First-principles data

At the r2SCAN meta-GGA level, hexagonal ScRh6Sn4 (space group P-6m2) shows a cell volume of 195.5 Å³, a number of atoms in the cell of 11 and a volume per atom of 17.77 Å³.

At the SevenNet-0 (machine-learned potential) level, tetragonal GaAlN2 (space group P-4m2) shows a cell volume V of 89.24 Å³ and a number of atoms in the cell of 8.

At the PET-OMAD-S+D3(BJ) (machine-learned potential) level, rhombohedral ScAlN2 (space group R-3m) shows a unit-cell volume (hexagonal axes) of 114.0 Å³ and a number of formula units Z of 3.

According to SevenNet-0 (machine-learned potential), NaLiNb2O6 (space group R3) has a conventional cell volume (hexagonal axes) of 376.7 Å³ and a number of formula units Z of 3.

According to OFR2, tetragonal CoNi3Cu4 (space group P4mm) has a unit cell volume of 86.79 Å³ and a number of formula units Z of 1.

According to r2SCAN meta-GGA, orthorhombic MgZnSnO4 (space group Imma) has a cell volume of 320.9 Å³, a number of atoms in the cell of 28 and a volume per atom of 11.46 Å³.

According to r2SCAN+D4, monoclinic BiAsO3 (space group P2_1/m) has a volume of the conventional unit cell (Z = 2) of 141.0 Å³.

According to r2SCAN meta-GGA, Tb2Co2I (space group P63/mmc) has a unit-cell volume (10 atoms) of 233.9 Å³ and a volume per atom of 23.39 Å³.